DFT results

When orthorhombic antiperovskite Ba3GeO (010) covered by β-In2S3 (001) is calculated with r2SCAN+rVV10, the work per unit area to separate the interface into two free surfaces is 1.05 J/m² and the shortest interatomic distance across the interface is 2.10 Å.

We ran r2SCAN+rVV10 on monoclinic Cu2GeS3 (010) covered by triclinic In4Sn3O12 (001) and found that its work per unit area to separate the interface into two free surfaces is 1.13 J/m², its shortest interatomic distance across the interface is 1.80 Å and its interface dipole potential is -0.09 eV.

When mullite-type Bi2Al4O9 (001) covered by tetragonal Pb2ZrTiO6 (110) [perovskite (100)] is calculated with r2SCAN+rVV10, the work per unit area to separate the interface into two free surfaces is 0.99 J/m², the shortest interatomic distance across the interface is 2.16 Å and the interface dipole potential is 1.04 eV.

We ran r2SCAN+rVV10 on P63/mmc ScTe(10-11) on Fm-3m MgO(100) (remark: this method failed a lab check: work of separation) and found that its work per unit area to separate the interface into two free surfaces is 0.61 J/m².

When bcc Ra (110) covered by cubic Fe (110) is calculated with r2SCAN+rVV10, the work per unit area to separate the interface into two free surfaces is 2.00 J/m², the shortest interatomic distance across the interface is 3.01 Å and the work function difference (Fe minus Ra) is 2.70 eV.

When cubic BaZrO3 (100) covered by cubic KCl (100) is calculated with r2SCAN+rVV10, the work per unit area to separate the interface into two free surfaces is 1.20 J/m², the shortest interatomic distance across the interface is 2.68 Å and the interface dipole potential is 0.00753 eV.

We ran r2SCAN+rVV10 on HfO2 (011) [Pbca] covered by rhombohedral CaSnF6 (01-12) and found that its work per unit area to separate the interface into two free surfaces is 1.02 J/m², its shortest interatomic distance across the interface is 2.13 Å and its interface dipole potential is 0.885 eV.

When the Li3TeO3(OH) homobilayer is calculated with r2SCAN+rVV10, the energy per unit area required to separate the layers is 0.307 J/m², the shear stiffness is 38.4 GPa/nm and the vertical separation Δz from the lower layer's top atom to the upper layer's bottom atom is 0.529 Å.

We ran r2SCAN+rVV10 on hexagonal NbAu2 (11-20) covered by C15 HfMo2 (100), lattice match 2 and found that its work per unit area to separate the interface into two free surfaces is 4.45 J/m², its shortest interatomic distance across the interface is 2.65 Å and its work function difference (HfMo2 minus NbAu2) is -1.36 eV.

We ran r2SCAN+rVV10 on trigonal BaSb2O6 (10-12) covered by trigonal Ni2In3 (10-10) (remark: this method failed a lab check: work of separation) and found that its work per unit area to separate the interface into two free surfaces is 1.41 J/m².

When orthorhombic La3TaO7 (001) covered by cubic AlP (110) is calculated with r2SCAN+rVV10, the work per unit area to separate the interface into two free surfaces is 1.80 J/m², the shortest interatomic distance across the interface is 1.81 Å and the interface dipole potential is 2.25 eV.

We ran r2SCAN+rVV10 on cubic TiN (100) covered by tetragonal WSi2 (001) and found that its work per unit area to separate the interface into two free surfaces is 1.65 J/m², its shortest interatomic distance across the interface is 1.83 Å and its work function difference (WSi2 minus TiN) is 1.85 eV.

When monoclinic Pt3Si (11-1) covered by C49 ZrSi2 (001) is calculated with r2SCAN+rVV10, the work per unit area to separate the interface into two free surfaces is 3.50 J/m², the shortest interatomic distance across the interface is 2.30 Å and the work function difference (ZrSi2 minus Pt3Si) is -1.00 eV.

We ran r2SCAN+rVV10 on the Ir (001)/LaInO3 (001) interface (remark: this method failed a lab check: a work of adhesion's change between two substrates) and found that its reversible work per unit area to separate the interface into two free surfaces is 2.24 J/m², its Wad (capped at 2γ_metal) is 2.24 J/m² and its wetting angle is 112 degrees.

When trigonal HfS2 (0001) covered by hexagonal WSe2 (0001) is calculated with r2SCAN+rVV10, the work per unit area to separate the interface into two free surfaces is 0.303 J/m², the shortest interatomic distance across the interface is 3.49 Å and the interface dipole potential is -0.216 eV.

We ran r2SCAN+rVV10 on cubic SrZrO3 (100) covered by orthorhombic KNbO3 (100) and found that its work per unit area to separate the interface into two free surfaces is 1.02 J/m², its shortest interatomic distance across the interface is 2.18 Å and its interface dipole potential is -1.45 eV.